Computed values

With r2SCAN meta-GGA, we obtain for Ba2Pd4Ge3Sb (space group P-4m2) a 4p-projected electron count per Ge site in the occupied bands of 3.0, an occupied Ge 4p band centre relative to E_F of -2.84 eV, a 5s-projected electron count per Sb site in the occupied bands of 1.7, an occupied Sb 5s band centre relative to E_F of -9.48 eV, a 5p-projected electron count per Sb site in the occupied bands of 3.6 and an occupied Sb 5p band centre relative to E_F of -3.11 eV.